Calculated properties

Q: What does LDA give for B₂AsBi (space group P4̄m2)?
A: The V/N is 16 Å^3/atom.